Computed values

Crystal  Case  Method  Calculated widest band gap in the vicinity of the Fermi level [eV]  Calculated HOMO-LUMO energy gap ΔE_HL [eV]
orthorhombic ZnSiN2  Au_Si center, substitution level 1/8  DFT (PBEsol)  1.605  0.150